Calculated properties

GAM run on Hg4CdMgTe6 [P3m1] finished: volume = 38.7 Å³ per atom